Computed values

Ti$_2$Nb$_3$B$_2$ (Pmmn); isotropic Eliashberg theory in PBEsol; superconducting temperature by isotropic Eliashberg theory: 6.4 K
PdPb2Bi2 (P4/nmm); isotropic Eliashberg theory in r²SCAN; superconducting temperature by isotropic Eliashberg theory: 5.9 K
Sc$_2$AsS (R-3m); isotropic Eliashberg theory in r²SCAN; superconducting temperature by isotropic Eliashberg theory: 0.0 K